Simulation summary

Calculations on BiAlPt2Zr2 (I-42d, No. 122) (300 K) with r2SCAN yield a phonon frequency below which 50% of the heat is carried for a grain size of 100 nm of 58 cm-1 and a phonon frequency below which 90% of the heat is carried for a grain size of 100 nm of 108 cm-1.
With r2SCAN, we obtain for Al2AuBa (R3m, No. 160) a width of the hyperbolic region of 0.00 eV and an average interband ε₂ between 800 and 2500 nm of 27.
With r2SCAN+rVV10, we obtain for BiSc2Te (Pbcm, No. 57) a ρ of 6.71 g/cm3, an energy relative to competing phases of -16 meV atom⁻¹, an atomization energy per atom of 4.50 eV per atom and a DOS at EF of 0.49 per eV per atom.
With r2SCAN, we obtain for Ir4MgB4 (P42/n, No. 86) a magnitude of e²qQ/h at the B site of 1.59 MHz and a highest pure quadrupole resonance frequency of boron of 0.828 MHz.
With r2SCAN+rVV10, we obtain for Cd9Cs8Te15 (Cm, No. 8) a G of 8 GPa and a Young's modulus (Y) of 20 GPa.
With r2SCAN, we obtain for Rh5NiLa8 (I-4, No. 82) a theoretical bandgap energy of 0.00 eV.
With r2SCAN+rVV10, we obtain for Rh(001) on HfO2(111) (baddeleyite structure) (remark: this method failed a lab check: a work of adhesion's change between two substrates) an interface separation energy of 1.66 J/m2, a work of adhesion (limited to the metal's work of cohesion) of 1.66 J/m2 and a wetting angle θ of 117 degrees.
With r2SCAN, we obtain for RuTa2O7F (Cmmm) (at 600 K) an intragranular κ_lat along the a axis (grain size 100 nm) of 4.3 W m-1 K-1, an intragranular κ_lat along the b axis (grain size 100 nm) of 4.6 W m-1 K-1 and a c-axis κph within one 100 nm crystallite of 8.3 W m-1 K-1.